Computed values

compound	space group	method	unit-cell volume (22 atoms) [Å³]
Mg8ZnGa2	C2/m, monoclinic	r2SCAN	444.6